Nb2InS4 [Imm2] | DFT (r2SCAN) | g(EF) 0.36 per eV per atom
Ga2Co5Ti [I4/mmm] | DFT (r2SCAN) | g(EF) 0.38 per eV per atom
Fe5Zn2Al [I4/mmm] | DFT (r2SCAN) | g(EF) 0.42 per eV per atom
In3IrSc3Ge2 [P-62m] | DFT (r2SCAN) | g(EF) 0.28 per eV per atom